Crystal	Space group	Functional	Remark	Result
SnSb3	R-3m	DFT-r2SCAN	-	energy relative to competing phases 44 meV atom⁻¹; cohesive energy (E_coh) 2.69 eV per atom; N(EF) 0.39 per eV per atom
Bi₆IO₁₂	R3̄, No. 148	r2SCAN+rVV10	with spin-orbit coupling	energy relative to competing phases 52 meV atom⁻¹
Ti₂PbCaO₆	Pmc2₁, No. 26	DFT-HSE06	with spin-orbit coupling	energy relative to competing phases 35 meV atom⁻¹
BiAl₂Ti₄	P4/nmm, No. 129	DFT-r2SCAN	-	energy relative to competing phases 22 meV atom⁻¹; N(EF) 0.66 per eV per atom